{"formula": "MgSnN2", "sg": "R-3m, no. 166", "xc": "r2SCAN", "ΘD (elastic) [K]": 667.3}
{"formula": "Y4RhAu3", "sg": "P4/mmm, no. 123", "xc": "r2SCAN", "4d-projected electron count per Y site in the occupied bands": 2.1, "barycentre of the filled part of the Y 4d band referenced to the Fermi energy [eV]": -2.57, "4d-projected electron count per Rh site in the occupied bands": 8.4, "barycentre of the filled part of the Rh 4d band referenced to the Fermi energy [eV]": -2.32, "5d-projected electron count per Au site in the occupied bands": 9.6, "barycentre of the filled part of the Au 5d band referenced to the Fermi energy [eV]": -5.11}
{"formula": "LaCrSe3", "sg": "R-3, no. 148", "xc": "LDA", "remark": "doubtful: the result may have an error that comes from the set-up or the analysis", "maximum local spin moment [μB]": 2.718}
{"formula": "ZnInAlO4", "sg": "Cmcm", "xc": "HSE06", "cell volume per atom [Å³/atom]": 11.5}
{"formula": "non-crystalline In–Zr–Hf–O (30.8 at.% In, 4.6 at.% Zr, 3.1 at.% Hf and 61.5 at.% O)", "xc": "r2SCAN+rVV10", "remark": "a learned potential made the glass; this method failed its lab check; its conductivities tend to be low", "thermal conductivity (Allen-Feldman, 300 K) [W/mK]": 0.836, "heat diffusivity at 300 K [mm²/s]": 0.336}
{"formula": "LaAlCl6", "sg": "Fm-3m", "xc": "PBEsol", "lowest zone-center optical phonon frequency (negative if imaginary) [cm^-1]": -41.68}
{"formula": "film of RbBr(110) on CuGaTe2(110)", "xc": "r2SCAN+rVV10 with HSE06 band edges", "barrier height for holes going from RbBr to CuGaTe2 [eV]": -3.35, "barrier height for electrons going from CuGaTe2 to RbBr [eV]": 0.811}
{"formula": "Al3GaGeSb2Te", "sg": "Cm, no. 8", "xc": "MACE-MPA-0 (machine-learned potential)", "incompressibility [GPa]": 51}
{"formula": "monoclinic HfZrO4(001) [ferroelectric hafnia (100)]/BaWO4(101)", "xc": "r2SCAN+rVV10", "interfacial work of separation [J/m^2]": 0.502, "shortest interatomic distance across the interface [angstrom]": 2.13, "interface dipole [eV]": 1.66}
{"formula": "ordered W0.25Mo0.75SeS", "sg": "P3m1, no. 156", "xc": "r2SCAN+rVV10", "hull distance [meV per atom]": 14, "atomization energy per atom [eV atom⁻¹]": 4.97, "ρ_calc [g/cm^3]": 6.56, "formation energy E_f calculated with spin–orbit coupling (SOC) [eV atom⁻¹]": -0.833}
{"formula": "Tl3Ho2TmSe6", "sg": "C2/m, no. 12", "xc": "r2SCAN+rVV10", "formation enthalpy [eV atom⁻¹]": -1.60}
{"formula": "VW2B4", "sg": "Immm, no. 71", "xc": "r2SCAN", "formation enthalpy [eV atom⁻¹]": -0.53}
{"formula": "NiVO4", "sg": "C2/m, no. 12", "case": "at 600 K", "xc": "r2SCAN+U", "κ-weighted median phonon group velocity for transport along the least conductive direction [km s⁻¹]": 2.2, "median heat-carrier lifetime in the least thermally conductive direction [ps]": 5.5}
{"formula": "LuPdAs", "sg": "P-62m, no. 189", "xc": "r2SCAN", "barycentre of the filled part of the As 4s band referenced to the Fermi energy [eV]": -12.14, "4p-projected electron count per As site in the occupied bands": 3.8, "barycentre of the filled part of the As 4p band referenced to the Fermi energy [eV]": -4.15}
{"formula": "Ti6Zn5In", "sg": "Immm", "xc": "r2SCAN", "3d-projected local density of states at the Fermi level per eV per titanium atom": 0.73, "3d-projected local density of states at the Fermi level per eV per zinc atom": 0.014, "5s-projected local density of states at the Fermi level per eV per indium atom": 0.007, "5p-projected local density of states at the Fermi level per eV per indium atom": 0.21}
{"formula": "K3Na3CoF8", "sg": "R-3m", "xc": "r2SCAN+U", "shortest Co–F bond length [angstrom]": 2.07, "shortest Na–F bond length [angstrom]": 2.32, "shortest K–F bond length [angstrom]": 2.59}
{"formula": "AgHg2AlSe4", "sg": "I-42m, no. 121", "xc": "perturbation theory (r2SCAN)", "ε∞ used in AMSET": 9.0}
{"formula": "AgC4N3", "sg": "Ima2, no. 46", "xc": "r2SCAN+rVV10", "Vzz(Ag) [×10²¹ V/m²]": 17.3, "Ag-site field-gradient asymmetry parameter": 0.62}
{"formula": "CoGaAl", "sg": "P42/mmc", "xc": "AM05", "D(E) averaged from about 0.2 eV below to about 0.2 eV above EF [states/eV per atom]": 0.505}
{"formula": "MoRh2Pt", "sg": "Pmm2, no. 25", "case": "+2.25% uniaxial strain along [010], other dimensions held", "xc": "r2SCAN", "D(E) averaged from about 0.2 eV below to about 0.2 eV above EF [states/eV per atom]": 1.067, "⟨vF⟩ [10⁵ m/s]": 3.612, "E_strain [meV per atom]": 10.64, "uniaxial stress σ (positive in tension) [GPa]": 10.29}
{"formula": "Ca4Ag2Ge", "sg": "R-3m, no. 166", "xc": "r2SCAN", "hyperbolic spectral bandwidth Δ(ħω) [eV]": 0.00, "mean ε2 over 800–2500 nm (interband only, no Drude term)": 29}
{"formula": "Sn3Pb3S2Se4", "sg": "C2", "case": "-0.5% biaxial strain in the (010) plane", "xc": "r2SCAN", "cell volume per atom [Å³/atom]": 27.7}
{"formula": "K4Nb2Si8O23", "sg": "P-1, no. 2", "xc": "r2SCAN", "3p-projected electron count per K site in the occupied bands": 6.0, "DOS-weighted average of E − E_VBM over occupied K 3p states [eV]": -11.20, "4d-projected electron count per Nb site in the occupied bands": 2.5, "DOS-weighted average of E − E_VBM over occupied Nb 4d states [eV]": -3.13, "3p-projected electron count per Si site in the occupied bands": 0.9, "DOS-weighted average of E − E_VBM over occupied Si 3p states [eV]": -4.63}
{"formula": "Pd6AuIn2", "sg": "C2/m, no. 12", "xc": "r2SCAN", "remark": "elastically unstable", "stiffness coefficient c11 [GPa]": 243, "stiffness coefficient c12 [GPa]": 118, "stiffness coefficient c13 [GPa]": 113, "stiffness coefficient c22 [GPa]": 249, "stiffness coefficient c23 [GPa]": 98.6, "stiffness coefficient c33 [GPa]": 259}
{"formula": "rock salt SrPo", "case": "at 600 K", "xc": "r2SCAN+rVV10", "median MFP of heat-carrying phonons [nm]": 15, "v_median of heat-carrying phonons [km s⁻¹]": 1.5, "median τ of heat-carrying phonons [ps]": 9.4}
{"formula": "Sr4BiAsO", "sg": "I4mm, no. 107", "case": "at 600 K", "xc": "r2SCAN+rVV10", "median MFP of heat-carrying phonons [nm]": 10, "v_median of heat-carrying phonons [km s⁻¹]": 2.2, "median τ of heat-carrying phonons [ps]": 5.3}
{"formula": "SrMg2WN4", "sg": "Pmn21, no. 31", "case": "neutral Mg vacancy (V_{Mg}), 32-atom cell, from the pure elements", "xc": "MS0", "remark": "doubtful: it includes the strain energy of another functional's geometry", "formation energy E_f [eV]": 5.69}
{"formula": "Y6As2P3Te", "sg": "C2/m, no. 12", "xc": "r2SCAN", "average partial charge on yttrium by Bader partitioning [e]": 1.82, "average partial charge on arsenic by Bader partitioning [e]": -1.86, "average partial charge on phosphorus by Bader partitioning [e]": -1.94, "average partial charge on tellurium by Bader partitioning [e]": -1.39}
{"formula": "LiMg2Tl", "sg": "Fm-3m, no. 225", "xc": "r2SCAN", "shear modulus G [GPa]": 20.7, "Young's modulus (Y) [GPa]": 52.9, "Poisson's ratio (μ)": 0.28, "ρ_calc [g/cm^3]": 5.24, "bulk modulus B [GPa]": 39.3, "A^U": 2.7}
{"formula": "CaCuScTeS2", "sg": "Cmcm, no. 63", "xc": "r2SCAN", "remark": "has imaginary modes; without LO-TO splitting", "highest phonon wavenumber at q = 0 (without LO–TO splitting) [cm^-1]": 317}
{"formula": "MgAs2O6", "sg": "P-31m, no. 162", "xc": "r2SCAN", "remark": "without LO-TO splitting", "highest phonon wavenumber at q = 0 (without LO–TO splitting) [cm^-1]": 753}
{"formula": "C13H10N4O", "sg": "P-1, no. 2", "xc": "r2SCAN+rVV10", "hull distance [meV per atom]": 247, "atomization energy per atom [eV atom⁻¹]": 5.22, "ρ_calc [g/cm^3]": 1.53}